| Compound | System | Functional | Remark | Result |
|---|---|---|---|---|
| amorphous lanthanum-hafnium-oxygen (18.2 at.% La, 18.2 at.% Hf and 63.6 at.% O) | chlorine-on-oxygen substitution (ClO), mean of the individual site values | HSE06 hybrid DFT | this method missed its lab check; a learned potential made the glass; only 1 of 6 sites gave a value | 0 → -1 charge transition level above the valence band top, atoms fixed in the relaxed structure of charge state 0 5.03 eV; vertical transition level (0 → -1), depth below the conduction band minimum 0.31 eV; -1 → 0 charge transition level above the valence band top, atoms fixed in the relaxed structure of charge state -1 3.53 eV; vertical transition level (-1 → 0), depth below the conduction band minimum 1.88 eV |
| amorphous SrTiO3 | Ge on Ti's site, mean over sites | HSE06 hybrid DFT | this method missed its lab check; a learned potential made the glass; only 1 of 6 sites gave a value | -1 → -2 charge transition level above the valence band top, atoms fixed in the relaxed structure of charge state -1 5.29 eV; vertical transition level (-1 → -2), depth below the conduction band minimum -0.29 eV |
| amorphous indium-gallium-zinc-oxygen (14.3 at.% In, 14.3 at.% Ga, 14.3 at.% Zn and 57.1 at.% O) | indium antisite on the gallium site (InGa), mean of the individual site values | HSE06 hybrid DFT | this method missed its lab check; a learned potential made the glass | +1 → 0 charge transition level above the valence band top, atoms fixed in the relaxed structure of charge state +1 1.69 eV; vertical transition level (+1 → 0), depth below the conduction band minimum 1.07 eV |
| amorphous Si4O5N2 | Os on Si's site, mean over sites | HSE06 hybrid DFT | this method missed its lab check in oxides; a learned potential made the glass; HSE06 spreads holes too much in silica | 0 → -1 charge transition level above the valence band top, atoms fixed in the relaxed structure of charge state 0 4.55 eV; vertical transition level (0 → -1), depth below the conduction band minimum 0.90 eV; -1 → 0 charge transition level above the valence band top, atoms fixed in the relaxed structure of charge state -1 1.64 eV; vertical transition level (-1 → 0), depth below the conduction band minimum 3.82 eV; -2 → -1 charge transition level above the valence band top, atoms fixed in the relaxed structure of charge state -2 2.95 eV; vertical transition level (-2 → -1), depth below the conduction band minimum 2.50 eV |
| amorphous tungsten-oxygen (25 at.% W and 75 at.% O) | phosphorus-on-oxygen substitution (PO), mean of the individual site values | HSE06 hybrid DFT | this method missed its lab check; a learned potential made the glass; only 1 of 6 sites gave a value | 0 → -1 charge transition level above the valence band top, atoms fixed in the relaxed structure of charge state 0 3.28 eV; vertical transition level (0 → -1), depth below the conduction band minimum 0.31 eV |
| amorphous lanthanum-aluminum-oxygen (20 at.% La, 20 at.% Al and 60 at.% O) | silicon-on-oxygen substitution (SiO), mean of the individual site values | HSE06 hybrid DFT | this method missed its lab check; a learned potential made the glass; often inside a band | 0 → -1 charge transition level above the valence band top, atoms fixed in the relaxed structure of charge state 0 5.65 eV; vertical transition level (0 → -1), depth below the conduction band minimum -0.38 eV |
| amorphous silicon-nitrogen-oxygen (40 at.% Si, 40 at.% N and 20 at.% O) | chlorine-on-oxygen substitution (ClO), mean of the individual site values | HSE06 hybrid DFT | this method missed its lab check in oxides; a learned potential made the glass; only 1 of 6 sites gave a value | +1 → 0 charge transition level above the valence band top, atoms fixed in the relaxed structure of charge state +1 4.86 eV; vertical transition level (+1 → 0), depth below the conduction band minimum 0.27 eV; -1 → 0 charge transition level above the valence band top, atoms fixed in the relaxed structure of charge state -1 0.69 eV; vertical transition level (-1 → 0), depth below the conduction band minimum 3.93 eV |
| amorphous La2O3 | O vacancy, mean over sites | HSE06 hybrid DFT | this method missed its lab check; a learned potential made the glass; only 5 of 11 sites gave a value | +2 → +1 charge transition level above the valence band top, atoms fixed in the relaxed structure of charge state +2 4.22 eV; vertical transition level (+2 → +1), depth below the conduction band minimum 0.56 eV; -2 → -1 charge transition level above the valence band top, atoms fixed in the relaxed structure of charge state -2 3.88 eV; vertical transition level (-2 → -1), depth below the conduction band minimum 0.91 eV |
| amorphous zirconium-oxygen (33.3 at.% Zr and 66.7 at.% O) | cadmium-on-zirconium substitution (CdZr), mean of the individual site values | HSE06 hybrid DFT | this method missed its lab check; a learned potential made the glass; only 1 of 6 sites gave a value | -1 → 0 charge transition level above the valence band top, atoms fixed in the relaxed structure of charge state -1 0.08 eV; vertical transition level (-1 → 0), depth below the conduction band minimum 5.20 eV |
| amorphous aluminum-nitrogen (50 at.% Al and 50 at.% N) | iron-on-aluminum substitution (FeAl), mean of the individual site values | HSE06 hybrid DFT | this method missed its lab check in oxides; a learned potential made the glass | +1 → 0 charge transition level above the valence band top, atoms fixed in the relaxed structure of charge state +1 1.33 eV; vertical transition level (+1 → 0), depth below the conduction band minimum 2.16 eV; 0 → -1 charge transition level above the valence band top, atoms fixed in the relaxed structure of charge state 0 2.90 eV; vertical transition level (0 → -1), depth below the conduction band minimum 0.61 eV; -1 → 0 charge transition level above the valence band top, atoms fixed in the relaxed structure of charge state -1 1.26 eV; vertical transition level (-1 → 0), depth below the conduction band minimum 2.25 eV |
| amorphous zirconium-aluminum-oxygen (18.2 at.% Zr, 18.2 at.% Al and 63.6 at.% O) | niobium-on-zirconium substitution (NbZr), mean of the individual site values | HSE06 hybrid DFT | this method missed its lab check; a learned potential made the glass; only 3 of 6 sites gave a value | 0 → -1 charge transition level above the valence band top, atoms fixed in the relaxed structure of charge state 0 5.37 eV; vertical transition level (0 → -1), depth below the conduction band minimum -0.02 eV |
| amorphous silicon-oxygen (33.3 at.% Si and 66.7 at.% O) | zirconium-on-silicon substitution (ZrSi), mean of the individual site values | HSE06 hybrid DFT | this method missed its lab check; a learned potential made the glass; HSE06 spreads holes too much in silica | +1 → 0 charge transition level above the valence band top, atoms fixed in the relaxed structure of charge state +1 1.90 eV; vertical transition level (+1 → 0), depth below the conduction band minimum 5.59 eV; -1 → 0 charge transition level above the valence band top, atoms fixed in the relaxed structure of charge state -1 5.32 eV; vertical transition level (-1 → 0), depth below the conduction band minimum 2.18 eV |